crystal & symmetry & case & method & remark & result \\
\hline
GeMg₄O₈Si & F4̄3m & - & r²SCAN & - & m_h* (harmonic average over directions) 2.158 m_0; highest Γ-point phonon frequency of the simulation cell 803.7 cm⁻¹; ΔE_mix vs. Fd3̄m Mg₂SiO₄ and Fd3̄m Mg₂GeO₄ 4.629 meV/atom \\
Br₂F₂Pt & Cmmm & - & TASK & doubtful & m_h* (harmonic average over directions) 1.202 m_0 \\
BaO₃Pd & P6₃mc & - & r²SCAN & doubtful & m_h* (harmonic average over directions) 3.204 m_0 \\
LiIn5S4Se4 & P-42m & +1% uniaxial strain along [110] & r²SCAN & doubtful & m_h* (harmonic average over directions) 0.551 m_0 \\